Simulation summary

| Crystal | Space group | Method | Remark | Result |
|---|---|---|---|---|
| Dy2PtAl6Si4 | R-3m, rhombohedral | r²SCAN | 4f levels left out | E above hull 0.0 meV/atom; density of states at the Fermi level 0.21 per eV per atom; band value of the electronic specific heat coefficient 6.5 mJ/(mol K²); density ρ 5.24 g cm⁻³; formation energy with SOC -0.575 eV/atom |
| Ta2Cr4Zn3C3 | C2/c, monoclinic | r²SCAN | - | E above hull 68 meV/atom; atomisation energy per atom 4.97 eV/atom; density of states at the Fermi level 0.24 per eV per atom; band value of the electronic specific heat coefficient 6.7 mJ/(mol K²); density ρ 9.35 g cm⁻³; formation energy with SOC -0.205 eV/atom |
| YPtCuSn2 | I-4m2, tetragonal | r²SCAN | - | E above hull 176 meV/atom; atomisation energy per atom 4.58 eV/atom; density of states at the Fermi level 0.35 per eV per atom; band value of the electronic specific heat coefficient 4.15 mJ/(mol K²); density ρ 9.12 g cm⁻³; formation energy with SOC -0.520 eV/atom |
| ZrTiRu | P4/nmm | r²SCAN | - | E above hull 93 meV/atom; atomisation energy per atom 6.02 eV/atom; density of states at the Fermi level 0.95 per eV per atom; band value of the electronic specific heat coefficient 6.75 mJ/(mol K²); density ρ 7.76 g cm⁻³ |
| Pt2AgAu | P4mm, tetragonal | r²SCAN | - | E above hull 41 meV/atom; atomisation energy per atom 4.42 eV/atom; density of states at the Fermi level 0.78 per eV per atom; band value of the electronic specific heat coefficient 7.36 mJ/(mol K²); density ρ 17.77 g cm⁻³; formation energy with SOC -0.010 eV/atom |
| La4GeBiS2 | P2/m, monoclinic | r2SCAN+rVV10 | - | E above hull 72 meV/atom; atomisation energy per atom 5.48 eV/atom; density of states at the Fermi level 0.31 per eV per atom; band value of the electronic specific heat coefficient 5.84 mJ/(mol K²); density ρ 6.35 g cm⁻³; formation energy with SOC -1.768 eV/atom |
| AlSnN | P3m1, trigonal | PET-MAD, harmonic, on a structure that the potential relaxed and DFT didn't | - | upper-to-lower edge frequency ratio of the lowest phonon band gap (machine-learning potential, 1 if no gap) 1; E_ZP (ML potential) 68.1 meV/atom; MLIP vibrational entropy S_vib at 298 K 70.2 J/(mol K) |
| La2AuAs | Cmcm, orthorhombic | r2SCAN+rVV10 | - | E above hull 44 meV/atom; atomisation energy per atom 5.14 eV/atom; density of states at the Fermi level 0.59 per eV per atom; band value of the electronic specific heat coefficient 5.56 mJ/(mol K²); density ρ 7.99 g cm⁻³; formation energy with SOC -1.323 eV/atom |